tetragonal PdSnGe (P4/nmm) | r2SCAN meta-GGA | conventional cell volume (6 atoms): 122.3 Å³
hexagonal Nb2SiC (P63/mmc) | OFR2 | conventional cell volume (Z = 2): 110.2 Å³
tetragonal La2MgIr4Sn3 (P-4m2) | r2SCAN meta-GGA | conventional cell volume: 215.5 Å³ | number of formula units Z: 1 | volume per atom: 21.55 Å³
cubic Rb2PtI6 (Fm-3m) | DFT-LDA | conventional cell volume: 1282 Å³ | number of atoms in the cell: 36 | volume per atom: 35.61 Å³
TaV2 (I4/mmm) | r2SCAN meta-GGA | conventional cell volume (6 atoms): 89.38 Å³
Si (P43212) | SevenNet-0 (machine-learned potential) | conventional cell volume: 221.8 Å³ | number of atoms in the cell: 12
tetragonal Sc5SiTe4 (I4/m) | PET-OMAD-S (machine-learned potential) | conventional cell volume: 469.4 Å³ | number of formula units Z: 2 | volume per atom: 23.47 Å³
Hf2MoTiN2 (Amm2) | r2SCAN+D3(BJ) | conventional cell volume (12 atoms): 162.8 Å³
BaSrCa2I8 (Immm) | r2SCAN meta-GGA | conventional cell volume: 1147 Å³ | number of atoms in the cell: 24 | volume per atom: 47.77 Å³
BiCu3S3 (P212121) | DFT-LDA (remark: it relaxed far from the starting structure) | conventional cell volume: 474.9 Å³ | number of formula units Z: 4
In3Bi2 (P-3m1) | MACE-MPA-0 (machine-learned potential) | conventional cell volume: 169.9 Å³ | number of formula units Z: 1 | volume per atom: 33.98 Å³
tetragonal SrCuTeF (P4/nmm) | DFT-LDA | conventional cell volume (8 atoms): 153.3 Å³ | volume per atom: 19.17 Å³